First-principles data

Calculations on ordered Cs0.75K0.25S (space group Immm, no. 71) with r²SCAN+rVV10 yield a hole mass (along b) of 2.2 m_e, a hole mass (along c) of 3.1 m_e and a hole mass (along a) of 3.9 m_e.